According to r²SCAN+rVV10, C12H15N3O4 in P1 has an electron density of states mass of 12 m_e, an effective density of conduction states at 300 K of 1e+21 per cm³, a distance to the next conduction band of 0.27 eV, a hole mass of 5.8 m_e, a hole density of states mass of 7.6 m_e and an effective density of valence states at 300 K of 5.2e+20 per cm³. At the r2SCAN meta-GGA level, Sr2CoPN in P2_1/m shows an electron density of states mass of 6.4 m_e, an effective density of conduction states at 300 K of 4.1e+20 per cm³, a distance to the next conduction band of its spin of 0.00 eV, a hole mass of 3.6 m_e, a hole density of states mass of 9.7 m_e and an effective density of valence states at 300 K of 7.6e+20 per cm³. According to r²SCAN+U, Ba2Co2PaO6 in R-3m has an electron density of states mass of 7.0 m_e, an effective density of conduction states at 300 K of 4.6e+20 per cm³, a distance to the next conduction band of its spin of 0.01 eV, a hole mass of 7.3 m_e, a hole density of states mass of 12 m_e and an effective density of valence states at 300 K of 1e+21 per cm³. According to r²SCAN+rVV10, C6H4BrNO3 in P21/c has an electron density of states mass of 4.7 m_e, an effective density of conduction states at 300 K of 2.6e+20 per cm³, a distance to the next conduction band of 0.00 eV, a hole mass of 1.5 m_e, a hole density of states mass of 2.8 m_e and an effective density of valence states at 300 K of 1.2e+20 per cm³. At the r²SCAN+U level, Na4MnSbO6 in P1 shows an electron density of states mass of 3.6 m_e, an effective density of conduction states at 300 K of 1.7e+20 per cm³, a distance to the next conduction band of its spin of 2.08 eV, a distance to the conduction bottom of the other spin of 0.92 eV, a hole mass of 4.7 m_e and a hole density of states mass of 5.9 m_e. According to r2SCAN meta-GGA, CsNa3PbO4 in P-1 has an electron density of states mass of 0.49 m_e, an effective density of conduction states at 300 K of 8.7e+18 per cm³, a distance to the next conduction band of 0.77 eV, a hole mass of 20 m_e, a hole density of states mass of 14 m_e and an effective density of valence states at 300 K of 1.3e+21 per cm³. At the r2SCAN meta-GGA level, powellite (CaMoO4) shows an electron density of states mass of 3.0 m_e, an effective density of conduction states at 300 K of 1.3e+20 per cm³, a distance to the next conduction band of 0.22 eV, a hole mass of 3.1 m_e, a hole density of states mass of 6.1 m_e and an effective density of valence states at 300 K of 3.7e+20 per cm³. At the r²SCAN+rVV10 level, C3H2O4 in P4_12_12 shows an electron density of states mass of 15 m_e, an effective density of conduction states at 300 K of 1.5e+21 per cm³, a distance to the next conduction band of 0.00 eV, a hole mass of 16 m_e, a hole density of states mass of 28 m_e and an effective density of valence states at 300 K of 3.8e+21 per cm³. According to r²SCAN+U, CrHfNbO6 in P4_2nm has an electron density of states mass of 1.4 m_e, an effective density of conduction states at 300 K of 4.4e+19 per cm³, a distance to the next conduction band of its spin of 0.27 eV, a hole mass of 6.8 m_e, a hole density of states mass of 9.9 m_e and an effective density of valence states at 300 K of 7.8e+20 per cm³. According to r²SCAN+rVV10, Na2LaBiS4 in P2/m has an electron density of states mass of 0.74 m_e, an effective density of conduction states at 300 K of 1.6e+19 per cm³, a distance to the next conduction band of 0.52 eV, a hole mass of 0.64 m_e, a hole density of states mass of 0.83 m_e and an effective density of valence states at 300 K of 1.9e+19 per cm³. At the r²SCAN+rVV10 level, (NH4)2S5 in P2_1/c shows an electron density of states mass of 2.1 m_e, an effective density of conduction states at 300 K of 7.8e+19 per cm³, a distance to the next conduction band of 0.00 eV, a hole mass of 2.7 m_e, a hole density of states mass of 3.8 m_e and an effective density of valence states at 300 K of 1.9e+20 per cm³. According to r2SCAN meta-GGA, rock-salt MgSe in Fm-3m has an electron density of states mass of 0.66 m_e, an effective density of conduction states at 300 K of 1.3e+19 per cm³, a distance to the next conduction band of 2.03 eV, a hole mass of 0.83 m_e, a hole density of states mass of 3.6 m_e and an effective density of valence states at 300 K of 1.7e+20 per cm³. According to r2SCAN meta-GGA, Li4Sr3P4 in Immm has an electron density of states mass of 1.4 m_e, an effective density of conduction states at 300 K of 4.1e+19 per cm³, a distance to the next conduction band of 1.10 eV, a hole mass of 0.44 m_e, a hole density of states mass of 0.60 m_e and an effective density of valence states at 300 K of 1.2e+19 per cm³. According to r2SCAN meta-GGA, NaYP2S6 in P-1 has an electron density of states mass of 1.3 m_e, an effective density of conduction states at 300 K of 3.7e+19 per cm³, a distance to the next conduction band of 0.29 eV, a hole mass of 2.1 m_e, a hole density of states mass of 4.8 m_e and an effective density of valence states at 300 K of 2.6e+20 per cm³. According to r2SCAN meta-GGA, LaBO3 in Cmcm has an electron density of states mass of 7.5 m_e, an effective density of conduction states at 300 K of 5.2e+20 per cm³, a distance to the next conduction band of 0.00 eV, a hole mass of 2.7 m_e, a hole density of states mass of 3.3 m_e and an effective density of valence states at 300 K of 1.5e+20 per cm³. According to r2SCAN meta-GGA, PdSnF6 in R-3 has an electron density of states mass of 13 m_e, an effective density of conduction states at 300 K of 1.2e+21 per cm³, a distance to the next conduction band of its spin of 0.08 eV, a hole mass of 22 m_e, a hole density of states mass of 21 m_e and an effective density of valence states at 300 K of 2.5e+21 per cm³. At the r2SCAN meta-GGA level, Ba6Bi2Te3O18 in Immm shows an electron density of states mass of 0.86 m_e, an effective density of conduction states at 300 K of 2e+19 per cm³, a distance to the next conduction band of 0.24 eV, a hole mass of 0.80 m_e, a hole density of states mass of 1.2 m_e and an effective density of valence states at 300 K of 3.4e+19 per cm³. At the r2SCAN meta-GGA level, Pr4Si3S12 in R3c shows an electron density of states mass of 2.9 m_e, an effective density of conduction states at 300 K of 1.3e+20 per cm³, a distance to the next conduction band of 0.34 eV, a hole mass of 2.7 m_e, a hole density of states mass of 3.0 m_e and an effective density of valence states at 300 K of 1.3e+20 per cm³. At the r2SCAN meta-GGA level, NaSr3NbO6 in R-3c shows an electron density of states mass of 4.2 m_e, an effective density of conduction states at 300 K of 2.2e+20 per cm³, a distance to the next conduction band of 0.00 eV, a hole mass of 4.0 m_e, a hole density of states mass of 8.1 m_e and an effective density of valence states at 300 K of 5.8e+20 per cm³. According to r²SCAN+rVV10, RbMgPuBr6 in P-31c has an electron density of states mass of 11 m_e, an effective density of conduction states at 300 K of 8.8e+20 per cm³, a distance to the next conduction band of its spin of 0.00 eV, a distance to the conduction bottom of the other spin of 1.69 eV, a hole density of states mass of 22 m_e and an effective density of valence states at 300 K of 2.6e+21 per cm³. At the r²SCAN+U level, VAsO2Br in P2_1/m shows an electron density of states mass of 1.6 m_e, an effective density of conduction states at 300 K of 5.2e+19 per cm³, a distance to the next conduction band of its spin of 0.11 eV, a hole mass of 4.9 m_e, a hole density of states mass of 3.9 m_e and an effective density of valence states at 300 K of 1.9e+20 per cm³. According to r²SCAN+rVV10, Cs2Li2TeSe in P4mm has an electron density of states mass of 1.6 m_e, an effective density of conduction states at 300 K of 5.2e+19 per cm³, a distance to the next conduction band of 0.35 eV, a hole mass of 1.2 m_e, a hole density of states mass of 2.2 m_e and an effective density of valence states at 300 K of 8.1e+19 per cm³. According to r2SCAN meta-GGA, SrBiGaO4 in Cmcm has an electron density of states mass of 0.85 m_e, an effective density of conduction states at 300 K of 2e+19 per cm³, a distance to the next conduction band of 0.45 eV, a hole mass of 0.72 m_e, a hole density of states mass of 2.6 m_e and an effective density of valence states at 300 K of 1e+20 per cm³. According to r2SCAN meta-GGA, Na2BeSiO4 in P2_1/c has an electron density of states mass of 0.49 m_e, an effective density of conduction states at 300 K of 8.6e+18 per cm³, a distance to the next conduction band of 1.54 eV, a hole mass of 7.1 m_e, a hole density of states mass of 9.3 m_e and an effective density of valence states at 300 K of 7.2e+20 per cm³. According to r2SCAN meta-GGA, Ca3AlP3 in Pnma has an electron density of states mass of 0.53 m_e, an effective density of conduction states at 300 K of 9.8e+18 per cm³, a distance to the next conduction band of 0.23 eV, a hole mass of 0.81 m_e, a hole density of states mass of 1.0 m_e and an effective density of valence states at 300 K of 2.6e+19 per cm³. At the r2SCAN meta-GGA level, Mg2VNi3Sb3 in Cc shows an electron density of states mass of 3.5 m_e, an effective density of conduction states at 300 K of 1.7e+20 per cm³, a distance to the next conduction band of 0.00 eV, a hole mass of 0.78 m_e, a hole density of states mass of 1.0 m_e and an effective density of valence states at 300 K of 2.5e+19 per cm³. At the r²SCAN+rVV10 level, Rb6PbBr8 in R-3 shows an electron density of states mass of 5.9 m_e, an effective density of conduction states at 300 K of 3.6e+20 per cm³, a distance to the next conduction band of 0.06 eV, a hole mass of 15 m_e, a hole density of states mass of 9.8 m_e and an effective density of valence states at 300 K of 7.7e+20 per cm³. At the r²SCAN+rVV10 level, NbSbF10 in P-1 shows an electron density of states mass of 15 m_e, an effective density of conduction states at 300 K of 1.5e+21 per cm³, a distance to the next conduction band of 0.01 eV, a hole mass of 32 m_e, a hole density of states mass of 18 m_e and an effective density of valence states at 300 K of 1.9e+21 per cm³. According to r²SCAN+rVV10, SrPb3Br8 in R-3m has an electron density of states mass of 2.0 m_e, an effective density of conduction states at 300 K of 6.9e+19 per cm³, a distance to the next conduction band of 0.52 eV, a hole mass of 1.4 m_e, a hole density of states mass of 3.4 m_e and an effective density of valence states at 300 K of 1.6e+20 per cm³. At the r²SCAN+rVV10 level, RbZnIn2Br5 in I4/mcm shows an electron density of states mass of 0.97 m_e, an effective density of conduction states at 300 K of 2.4e+19 per cm³, a distance to the next conduction band of 0.27 eV, a hole mass of 0.71 m_e, a hole density of states mass of 1.8 m_e and an effective density of valence states at 300 K of 5.8e+19 per cm³. At the r²SCAN+rVV10 level, C20H40N4P2 in P-1 shows an electron density of states mass of 5.7 m_e, an effective density of conduction states at 300 K of 3.4e+20 per cm³, a distance to the next conduction band of 0.06 eV, a hole mass of 5.7 m_e, a hole density of states mass of 6.0 m_e and an effective density of valence states at 300 K of 3.7e+20 per cm³.